MACE-MPA-0 (machine-learned potential) predicts that B2AlP2Sb (P3m1) has a cell volume V of 102.6 Å³ and a number of atoms in the cell of 6.

revTPSS predicts that rock salt ScN (#225) has a unit cell volume of 91.95 Å³, a number of formula units Z of 4 and a volume per atom of 11.49 Å³.

DFT-PBEsol gives MoReS₂Te₂ (#44) a unit cell volume of 512.0 Å³ and a number of atoms in the cell of 24.

EAM (force field) gives FePdCu₂ (#99) a conventional cell volume of 50.94 Å³ and a number of formula units Z of 1.